Crystal, Space group, Case, Functional, Computed band gap [eV]
Sc4CSe3, #139, -, HSE06 hybrid DFT, 0.0
Pb2SnS3, -, "(100) thin film, ≈8-Å-thick layer, film plane {110} in the underlying cubic frame, outermost Pb exchanged for Hg", HISS+SOC, 1.0